{"formula": "ScCo6Al5", "sg": "Cmmm", "xc": "r2SCAN", "elastic stiffness C44 [GPa]": 130, "elastic stiffness C55 [GPa]": 132, "elastic stiffness C66 [GPa]": 95.2}